Simulation summary

We ran r2SCAN on ThFe₄As₁₂ in Im3̄ and found that its calculated minimum direct energy gap is 1.13 eV.
We ran B3LYP on a neutral As vacancy (next to 1 As, 2 Os and 1 Ru) in OsRuAs4 in P2/m (24-atom cell) (remark: doubtful) and found that its total spin magnetic moment of the cell is 0.000 μ_B and its largest atomic spin magnetic moment is 0.000 μ_B.
When TiInN₂ in P4/mmm (m/n superlattice, m = 1, n = 1) is calculated with PET-MAD-S 1.6 (machine-learned potential), the atomic volume is 11.2 Å³ per atom.
When Rb₂SrHfO₄ in P2/c is calculated with r2SCAN, the crystallographic density D_x is 6.08 g cm⁻³, the energy relative to competing phases is 18 meV atom⁻¹ and the crystal binding energy relative to isolated atoms is 5.38 eV/atom.
When ThMnAsN in P4/nmm is calculated with r2SCAN+rVV10, the magnetic moment is 0.00 Bohr magnetons per atom.
When RbCaI₃ in Pnma is calculated with r2SCAN, the smallest principal value of the conduction-band effective mass tensor is 0.98 m0, the largest principal value of the conduction-band effective mass tensor is 1.81 m0, the electron density-of-states effective mass is 2.12 m0, the energy separation to the next conduction band at the CBM is 0.04 eV, the minimum interband spacing to the next-higher band over near-edge electron states is 0.00 eV and the abs(E_c↑ − E_c↓) is 0.00 eV.
When W2AlSi3 in P4mm is calculated with r2SCAN, the magnetic moment is 0.00 Bohr magnetons per atom.
When Be₃N₂ (beryllium nitride) in P4̄m2 is calculated with r2SCAN+rVV10, the magnetic moment is 0.00 Bohr magnetons per atom.